NiPt₃B₂ in C2/m by r2SCAN → optical dielectric constant (real part, 633 nm) -4.3, imaginary part of the dielectric function at 633 nm 17